Formula & Symmetry & Method & Remark & Result \\
\hline
WMo & Cmme & r²SCAN & - & volume of the conventional unit cell 126.7 Å³; number of formula units Z 4 \\
Ti$_{2}$(PO$_{4}$)$_{2}$(SO$_{4}$) & Cc & r²SCAN & - & volume of the conventional unit cell 914.6 Å³; number of formula units Z 4 \\
MnVAlB$_{2}$ & C2/m & MACE-MPA-0 (machine-learned potential) & - & cell volume (20 atoms) 192.2 Å³ \\
HfZn$_{7}$ & Fm$\bar{3}$m & HSE06 & - & unit cell volume 523.7 Å³; number of atoms in the cell 32 \\
Zr2AgAuHg4 & Amm2 & PBEsol & - & unit cell volume 314.5 Å³; number of atoms in the cell 16 \\
NaTh4Co4 & Pmmn & r2SCAN+rVV10 & - & cell volume V 394.7 Å³; number of atoms in the cell 18; volume per atom 21.93 Å³ \\
LiCdN & R3m & PET-OMat-S (machine-learned potential) & - & volume of the unit cell (hexagonal axes) 273.1 Å³; number of atoms in the cell 18; volume per atom 15.17 Å³ \\
PbMg$_{4}$SeTe$_{4}$ & R3m & PBEsol & - & cell volume V (hexagonal axes, Z = 3) 1017 Å³ \\
AuPF$_{6}$ & C2/c & SevenNet-0 (machine-learned potential) & doubtful: it relaxed to a cell whose proportions differ from the given one's by over 8% & volume of the conventional unit cell 560.3 Å³; number of formula units Z 4; volume per atom 17.51 Å³ \\
HfTiSiGe & Pm & r²SCAN & - & volume of the unit cell 131.4 Å³; number of atoms in the cell 8 \\
MgS & Cm & HSE06 & - & unit-cell volume (12 atoms) 271.7 Å³; volume per atom 22.64 Å³ \\
In$_{3}$Ga$_{4}$Sb$_{2}$As$_{5}$ & R3m & PBEsol & - & unit cell volume (hexagonal axes) 1125 Å³; number of formula units Z 3 \\
Ca$_{7}$Ni$_{12}$MnO$_{32}$ & Cm & r2SCAN+U & - & unit cell volume 1134 Å³; number of atoms in the cell 104 \\
AgTa$_{2}$Te$_{4}$ & Pm & r²SCAN & - & unit-cell volume 183.9 Å³; number of atoms in the cell 7 \\
TiNiGe & Pnma & MACE-MPA-0 (machine-learned potential) & - & unit-cell volume 169.4 Å³; number of atoms in the cell 12 \\
N & P4$_{2}$/mnm & r2SCAN+D3(BJ) & doubtful & volume of the unit cell (4 atoms) 76.25 Å³ \\
La$_{2}$PdPt$_{4}$Ga$_{3}$ & P$\bar{4}$m2 & r²SCAN & - & unit cell volume 194.2 Å³; number of formula units Z 1 \\
BiI$_{2}$Br & P1 & rVV10 & - & volume of the conventional unit cell 325.1 Å³; number of formula units Z 2 \\
Li2HfMoO6 & R-3 & LDA & - & unit cell volume (hexagonal axes, Z = 3) 309.7 Å³ \\
Nb$_{6}$CN$_{5}$ & P$\bar{6}$m2 & optB88-vdW & - & volume of the unit cell 132.6 Å³; number of formula units Z 1 \\
WV$_{3}$Se$_{2}$Te$_{6}$ & P3m1 & rev-vdW-DF2 & - & volume of the conventional unit cell 285.0 Å³; number of formula units Z 1; volume per atom 23.75 Å³ \\
Co4Al5Si3 & P-43m & PBEsol & - & unit cell volume (12 atoms) 165.2 Å³; volume per atom 13.77 Å³ \\
Pb$_{3}$Bi$_{4}$O$_{9}$ & R3 & HSE06 & - & cell volume V (hexagonal axes) 1020 Å³; number of atoms in the cell 48 \\
Mg$_{14}$ZnAl & P$\bar{6}$m2 & r²SCAN & - & volume of the unit cell (16 atoms) 342.2 Å³ \\